[r2SCAN+U] CaMoO3 (space group Pnma): high-frequency edge of the phonon DOS = 782 cm⁻¹, average phonon frequency ⟨ω⟩ = 339 cm⁻¹, θD (from mean phonon frequency) = 651 K, widest phononic band gap = 50 cm⁻¹, zero-point vibrational energy = 63.1 meV per atom, specific heat at constant volume at 298 K = 0.533 J/(g K)
[r2SCAN+rVV10] DyAgTe₂ (space group P-42₁m): high-frequency edge of the phonon DOS = 171 cm⁻¹, highest zone-centre LO frequency = 171 cm⁻¹, average phonon frequency ⟨ω⟩ = 93 cm⁻¹, θD (from mean phonon frequency) = 178 K, widest phononic band gap = 0 cm⁻¹, zero-point vibrational energy = 17.3 meV per atom
[r2SCAN+U] Ca₃Co(SeO₃)₄ (space group I4₁/a): high-frequency edge of the phonon DOS = 862 cm⁻¹, average phonon frequency ⟨ω⟩ = 342 cm⁻¹, θD (from mean phonon frequency) = 657 K, widest phononic band gap = 158 cm⁻¹, zero-point vibrational energy = 63.7 meV per atom, specific heat at constant volume at 298 K = 0.560 J/(g K)
[r2SCAN] In2S3 (space group I41/amd): high-frequency edge of the phonon DOS = 365 cm⁻¹, average phonon frequency ⟨ω⟩ = 191 cm⁻¹, θD (from mean phonon frequency) = 366 K, widest phononic band gap = 7 cm⁻¹, zero-point vibrational energy = 35.4 meV per atom, specific heat at constant volume at 298 K = 0.352 J/(g K)
[r2SCAN] Rb₂CO₃ (space group P2₁/c): high-frequency edge of the phonon DOS = 1493 cm⁻¹, highest zone-centre LO frequency = 1493 cm⁻¹, average phonon frequency ⟨ω⟩ = 415 cm⁻¹, θD (from mean phonon frequency) = 796 K, widest phononic band gap = 456 cm⁻¹, zero-point vibrational energy = 77.2 meV per atom
[r2SCAN] Li₈NbO₆ (space group P-1): high-frequency edge of the phonon DOS = 777 cm⁻¹, highest zone-centre LO frequency = 777 cm⁻¹, average phonon frequency ⟨ω⟩ = 411 cm⁻¹, θD (from mean phonon frequency) = 788 K, widest phononic band gap = 14 cm⁻¹, zero-point vibrational energy = 76.4 meV per atom
[r2SCAN] NaY(SO₄)₂ (space group P2₁/m): high-frequency edge of the phonon DOS = 1312 cm⁻¹, highest zone-centre LO frequency = 1312 cm⁻¹, average phonon frequency ⟨ω⟩ = 485 cm⁻¹, θD (from mean phonon frequency) = 931 K, widest phononic band gap = 301 cm⁻¹, zero-point vibrational energy = 90.2 meV per atom
[r2SCAN] β-OsP₄ (space group P-1): high-frequency edge of the phonon DOS = 550 cm⁻¹, average phonon frequency ⟨ω⟩ = 326 cm⁻¹, θD (from mean phonon frequency) = 626 K, widest phononic band gap = 0 cm⁻¹, zero-point vibrational energy = 60.7 meV per atom, specific heat at constant volume at 298 K = 0.319 J/(g K)